According to MACE-MPA-0 (machine-learned potential), Mn3CuN in P-4m2 (remark: doubtful) has a conventional cell volume of 55.45 Å³ and a number of atoms in the cell of 5.
At the SOGGA level, NiAgCu2 in P2/m shows a volume of the conventional unit cell of 49.30 Å³ and a number of atoms in the cell of 4.
At the mBEEF level, HfPbO4 in Pmmm shows a unit cell volume of 158.3 Å³ and a number of atoms in the cell of 12.
According to r²SCAN, InAlO3 in P63/mmc has a cell volume (10 atoms) of 108.7 Å³.
According to r²SCAN, zircon-type yttrium orthovanadate has a unit cell volume of 319.4 Å³, a number of atoms in the cell of 24 and a volume per atom of 13.31 Å³.
At the Stillinger-Weber (force field) level, zinc-blende ZnS in F-43m shows a cell volume (Z = 4) of 158.0 Å³.
At the PBEsol level, Zr3O in P6322 shows a unit cell volume (Z = 2) of 139.4 Å³.
According to BLYP, NaYAsBr in R3m has a conventional cell volume (hexagonal axes) of 352.3 Å³, a number of formula units Z of 3 and a volume per atom of 29.36 Å³.
At the PET-OMAD-S (machine-learned potential) level, SrCu5 in F-43m shows a unit cell volume (24 atoms) of 357.7 Å³.
According to PBE+D3(BJ), AlB3P4 in C2/m has a volume of the unit cell (32 atoms) of 496.5 Å³.
At the r²SCAN level, MgNb2W2O12 in R3 shows a unit cell volume (hexagonal axes) of 638.0 Å³, a number of atoms in the cell of 51 and a volume per atom of 12.51 Å³.
According to PBEsol, NaSnH in P21/m has a cell volume (Z = 2) of 124.7 Å³ and a volume per atom of 20.79 Å³.
According to r2SCAN+rVV10, Bi2GeS5 in R-3m has a unit-cell volume (hexagonal axes) of 567.4 Å³ and a number of formula units Z of 3.
At the r2SCAN+SOC level, Ta2NbVN4 in Pmm2 shows a unit-cell volume (Z = 1) of 82.26 Å³.
According to PBEsol, CoRu in Pmm2 has a cell volume of 70.59 Å³ and a number of formula units Z of 3.
At the SevenNet-l3i5 (machine-learned potential) level, α-cobalt in P63/mmc shows a unit cell volume of 21.62 Å³, a number of atoms in the cell of 2 and a volume per atom of 10.81 Å³.
According to SevenNet-0 (machine-learned potential), Ca2NF in P-3m1 has a unit cell volume (4 atoms) of 64.31 Å³ and a volume per atom of 16.08 Å³.
According to r2SCAN+rVV10, PdSeS in Cc has a volume of the conventional unit cell of 507.4 Å³ and a number of formula units Z of 8.
According to r2SCAN+rVV10, HI3O8 in P21/c has a unit cell volume of 640.3 Å³, a number of formula units Z of 4 and a volume per atom of 13.34 Å³.
At the r²SCAN level, Cs2RhF6 in P-3m1 shows a volume of the unit cell (9 atoms) of 165.4 Å³.
At the PBE level, Cd3Zn3S4Se2 in P3m1 shows a conventional cell volume of 289.9 Å³ and a number of atoms in the cell of 12.
At the r²SCAN level, HfNbCr4 in F-43m shows a unit cell volume (Z = 4) of 340.1 Å³.
According to PBE+U, FeZrO3 in R3c has a cell volume V (hexagonal axes, Z = 6) of 362.7 Å³.
At the PET-OMat-S (machine-learned potential) level, Ti5Mn4Cu in P4/mmm shows a volume of the unit cell of 135.5 Å³, a number of formula units Z of 1 and a volume per atom of 13.55 Å³.
At the PET-MAD-S 1.6 (machine-learned potential) level, SrRhGa6 in P4/mmm shows a cell volume V of 151.8 Å³ and a number of atoms in the cell of 8.
At the PBEsol level, Zr3PdSi3 in C2/m shows a unit-cell volume (Z = 4) of 474.3 Å³.
According to PET-OMat-S (machine-learned potential), KNa2N9 in C2/m has a unit cell volume of 407.2 Å³ and a number of atoms in the cell of 24.
At the r²SCAN level, CaPt6B3 in P-3m1 shows a cell volume V of 314.2 Å³ and a number of formula units Z of 2.
At the MACE-MPA-0 (machine-learned potential) level, BaGe2 in R-3m shows a unit-cell volume (hexagonal axes, 9 atoms) of 266.3 Å³.
According to PBEsol, MnFePt3Ni3 in C2/m has a conventional cell volume of 203.6 Å³, a number of atoms in the cell of 16 and a volume per atom of 12.72 Å³.
According to PET-OMAD-S (machine-learned potential), Hf3TaP4 in P3m1 has a unit cell volume of 136.7 Å³, a number of formula units Z of 1 and a volume per atom of 17.08 Å³.
At the PBE+U level, AgNiF4 in P21/c shows a unit-cell volume of 157.8 Å³ and a number of formula units Z of 2.